According to HSE06 + SOC, positive charge carriers (holes) in orthorhombic La₂ZrO₅ [Pnma] has a Seebeck coefficient at 300 K (doping 1e+18 per cm³) of 694 μV/K, a Seebeck coefficient at 300 K (doping 1e+19 per cm³) of 496 μV/K, a Seebeck coefficient at 300 K (doping 1e+20 per cm³) of 300 μV/K and a Seebeck coefficient at 300 K (doping 1e+21 per cm³) of 111 μV/K.
According to HSE06, orthorhombic GaBN₂ [Aem2] (P = 4 GPa) has a calculated smallest direct gap of 4.527 eV.
At the r2SCAN level, monoclinic PbSr₄O₅ [C2/m] shows a density of 6.105 g/cm³, a mean distance to the nearest neighbour of 2.570 Å, a lattice constant a of 12.15 Å, a lattice constant b of 3.662 Å, a lattice constant c of 8.969 Å and a β of the conventional cell of 119.6 °.
According to r2SCAN, tetragonal Sr₂CuFeN₂ [P4₂/mnm] has a formation energy of -0.5 eV per atom.
According to r2SCAN, a disordered solid solution of ZrIr₀.₅Mn₀.₅Ge [Pnma] has a mean sizes of spin moments in atomic spheres (Zr) of 0.11 μB and a mean sizes of spin moments in atomic spheres (Mn) of 3.40 μB.
According to r2SCAN+rVV10, Y2Ge2O7 [P21/c] (remark: with most of the surface rearranged) has an elongation of the equilibrium shape of 1.08, a flatness of the equilibrium shape of 1.11, a formation energy of a 5 nm particle of -2.702 eV per atom and a sphericity of the equilibrium shape of 0.93.
According to HSE06, Li2BaIrCl8 [P-1] has a calculated least direct gap of 1.51 eV.
According to r2SCAN + SOC, CsAuSiS3 [C2/m] has a r2SCAN gap with the coupling of 2.19 eV.
At the r2SCAN level, Sc12C5S [C2/m] shows a shear modulus of 41.4 GPa, a Young's modulus of 106 GPa, a Poisson ratio of 0.29, a density of 3.19 g/cm³, a hydrostatic bulk modulus of 81.7 GPa and a universal anisotropy index of 4.1.
According to r2SCAN+rVV10, a film of orthorhombic BaZnOS(010) on rhombohedral AgInO₂(11-20) has a work of separation of 0.826 J/m², a shortest distance across of 2.53 Å and an interface dipole of 0.630 eV.
According to r2SCAN+rVV10, orthorhombic thallium(I) acetylacetonate (C₅H₇O₂Tl) [Iba2] has a spontaneous polarisation of 12.7 μC/cm², a switching barrier upper bound of 12.2 meV/atom, a polar well depth upper bound of 2.0 meV/atom, an ideal switching field upper bound of 76.3 MV/cm and a non-polar reference's energy above the crystal of 2.0 meV/atom.
According to r2SCAN, trigonal BaZn(SO₄)₂ [P-3] has a mean on site force constant (Ba) of 82 N/m, a mean on site force constant (Zn) of 134 N/m, a mean on site force constant (S) of 1237 N/m and a mean on site force constant (O) of 360 N/m.
At the PET-MAD-S 1.6 (machine-learned potential) level, tetragonal Al₅P₂Sb₃ [I-4m2] shows a formation energy of -0.4 eV per atom.
At the r2SCAN level, hexagonal Ce₂ReOs₃ [P6₃/mmc] shows a formation energy of -0.2 eV per atom.
At the r2SCAN0 level, Cr3Ir [Pm-3n] shows a formation energy of 0.1 eV per atom.
According to r2SCAN, monoclinic Ba₈Ag₂In [C2/m] has an energy above hull of 83 meV/atom, a cohesive energy of 2.36 eV/atom and a density of 4.63 g/cm³.
According to r2SCAN, tetragonal MgFeSn₄ [I4/mcm] has a mean Bader basin volume (Mg) of 6.5 Å³, a mean Bader basin volume (Fe) of 16.3 Å³ and a mean Bader basin volume (Sn) of 27.5 Å³.
According to r2SCAN+U+rVV10, C6H12K2MnN8O16 [P-1] has a gap slope with pressure of -128 meV/GPa, a calculated gap slope with log volume of 3.35 eV, a calculated least direct gap slope with log volume of 3.29 eV, a log moment slope with log volume of -0.01 and a hydrostatic bulk modulus of 26.2 GPa.
At the WC level, tetragonal KZnBi [P4/nmm] shows a formation energy of -0.3 eV per atom.
At the r2SCAN level, orthorhombic Li₂AgTiF₈ [Cmmm] shows a hole mass (along a) of 1.5 m_e and a hole mass (along c) of 24 m_e.
According to r2SCAN, hexagonal Er(ClO₄)₃ [P6₃/m] has an electron mass (in the ab plane) of 2.1 m_e and an electron mass (along c) of 0.67 m_e.
According to r2SCAN, orthorhombic Pd₂PtCu [Cmmm] has a states at Fermi level with spin-orbit coupling of 0.93 per eV per atom.
At the r2SCAN level, orthorhombic GaAl₂N₃ [Imm2] ((001) in-plane biaxial strain of +1%) shows a lowest optical phonon at the zone centre (negative if imaginary) of 222.8 cm⁻¹, a mean lattice thermal conductivity at 300 K of 108.4 W/(m K) and a mean lattice thermal conductivity at 300 K with a single isotope of each element of 113.6 W/(m K).
At the HSE06 level, CaB2O(OH)6·2H2O [P-1] shows a calculated band gap of 7.3 eV.
At the HSE06 level, tetragonal rubidium silver bismuth chloride (Rb₂AgBiCl₆) [I4/m] shows a calculated least direct gap of 3.96 eV, a calculated band gap with spin-orbit coupling of 2.51 eV and a calculated least direct gap with spin-orbit coupling of 2.85 eV.
At the r2SCAN+U level, monoclinic ZnTiV(PO₄)₃ [Cc] shows a quadrupole coupling size (Ti) of 2.91 MHz, a highest NQR line (Ti) of 0.602 MHz, a field gradient Vzz (V) of -6.91 ×10²¹ V/m², a field gradient's asymmetry (V) of 0.97, a quadrupole coupling size (V) of 8.69 MHz and a highest NQR line (V) of 1.67 MHz.
At the r2SCAN+rVV10 level, monoclinic In₄SSe [C2/m] shows a lowest optical phonon at the zone centre (negative if imaginary) of 38.55 cm⁻¹.
According to r2SCAN, orthorhombic Ta₄W₃Ir [Pmmm] has a unscreened plasma energy of free electrons of 5.26 eV, a least unscreened plasma energy over polarisations of 4.95 eV, a lowest plasmon of 23.77 eV, a plasmonic quality −ε1/ε2 at 633 nm of 0.18, a sunlight absorbed by an opaque piece of 37 % and a daylight through a 10 nm film of 17 %.
At the r2SCANh level, monoclinic NbVO₅ [Cc] (ε_[010] = +3%, uniaxial) shows a calculated band gap of 3.1 eV.
At the r2SCAN+rVV10 level, monoclinic Cs₄SBrF [P2₁/m] shows a distance to the next valence band of 0.00 eV.
According to r2SCAN with HSE06 band edges, Al on Ge's site in La2MgGeO6 [R-3] has an emission width at 300 K (electron capture at charge 0) of 0.72 eV.
At the PBEsol level, tetragonal FePt₄Zn [P4/mmm] ((001) in-plane biaxial strain of -3%) shows a net magnetic moment of 0.6 μB per atom.